{"compound": "TiNb", "space_group": "Pm-3m", "method": "PBE", "cell volume (Z = 1) [Å³]": 35.01, "volume per atom [Å³]": 17.50}
{"compound": "VCuO3", "space_group": "C2/c", "method": "r²SCAN+rVV10", "cell volume (Z = 8) [Å³]": 468.4}
{"compound": "Pt3Ir", "space_group": "R-3m", "method": "r²SCAN", "cell volume (hexagonal axes) [Å³]": 180.1, "number of atoms in the cell": 12}
{"compound": "AuK2Sb", "space_group": "Cmcm", "method": "HSEsol", "conventional cell volume [Å³]": 531.2, "number of atoms in the cell": 16, "volume per atom [Å³]": 33.20}
{"compound": "Na2SO4", "space_group": "Cmcm", "method": "PET-OMat-S (machine-learned potential)", "volume of the unit cell (Z = 4) [Å³]": 363.4}
{"compound": "Ba12Cu5In", "space_group": "Immm", "method": "r²SCAN", "unit cell volume (36 atoms) [Å³]": 1482}
{"compound": "SrSi2", "space_group": "P4_132", "method": "r²SCAN", "cell volume (12 atoms) [Å³]": 279.6}
{"compound": "Ni3Fe5Mn2", "space_group": "P2/m", "method": "MACE-MPA-0 (machine-learned potential)", "conventional cell volume [Å³]": 112.5, "number of formula units Z": 1}
{"compound": "LiOCN", "space_group": "R3m", "method": "r²SCAN", "volume of the unit cell (hexagonal axes, 12 atoms) [Å³]": 129.4}
{"compound": "Bi2Ba4S", "space_group": "C2/m", "method": "PET-OMat-S+D3(BJ) (machine-learned potential)", "volume of the unit cell [Å³]": 562.4, "number of formula units Z": 2}
{"compound": "InCl", "space_group": "I-42m", "method": "r²SCAN+rVV10", "unit-cell volume (16 atoms) [Å³]": 448.3}
{"compound": "NbHf2CN2", "space_group": "Imm2", "method": "PBE", "unit cell volume [Å³]": 139.8, "number of formula units Z": 2}
{"compound": "InZn3LaBa", "space_group": "P3m1", "method": "WC", "unit cell volume [Å³]": 155.2, "number of atoms in the cell": 6}
{"compound": "YAg2Al3", "space_group": "P6/mmm", "method": "r²SCAN", "unit cell volume [Å³]": 111.8, "number of atoms in the cell": 6, "volume per atom [Å³]": 18.63}
{"compound": "KTcO5As", "space_group": "P-1", "method": "r²SCAN", "unit cell volume [Å³]": 207.7, "number of atoms in the cell": 16}
{"compound": "GaIr3La2", "space_group": "R-3m", "method": "r²SCAN", "unit-cell volume (hexagonal axes) [Å³]": 344.7, "number of formula units Z": 3, "volume per atom [Å³]": 19.15}